{"formula": "rhombohedral In6MoO12 (indium molybdenum oxide)", "sg": "R-3", "case": "O interstitial (O_i), in the growth limit that most favours this defect", "xc": "r²SCAN with HSE06 band edges", "defect formation energy with E_F halfway between the VBM and CBM [eV]": 2.72}
{"formula": "tetragonal AgCuIn2S4 (silver copper indium sulfide)", "sg": "I-42m", "case": "Ag antisite on the Cu site (Ag_Cu), in the growth limit that most favours this defect", "xc": "r²SCAN with HSE06 band edges", "defect formation energy with E_F halfway between the VBM and CBM [eV]": 0.18}
{"formula": "monoclinic barium pentatitanate (BaTi5O11)", "sg": "P21/c", "case": "N-on-O substitution (N_O), 4e site, x = 0.48, y = 0.24, z = 0.24, in the growth limit that most favours the defect", "xc": "r²SCAN with HSE06 band edges", "remark": "further charges may be stable", "defect formation energy with E_F halfway between the VBM and CBM [eV]": 2.20}
{"formula": "orthorhombic In2AgSbTe2", "sg": "Cmc21", "case": "In vacancy (V_In), in the growth limit that most favours this defect", "xc": "r²SCAN+rVV10 with HSE06 band edges", "remark": "further charges may be stable", "defect formation energy with E_F halfway between the VBM and CBM [eV]": 0.86}